LiMn(CO3)(SO4) (P21) by r2SCAN+U -> net moment 0.00 μB/formula unit
Zr8Tl2Te9 (R3m) by r2SCAN+rVV10 -> total spin moment 0.00 μB/formula unit
Er2Fe3Al (R-3m) by r2SCAN (remark: 4f moments left out) -> total magnetic moment per formula unit 0.00 μB
LiMgNdHg (F-43m) by PBEsol (remark: not the ground state) -> magnetic moment 3.88 μB per formula unit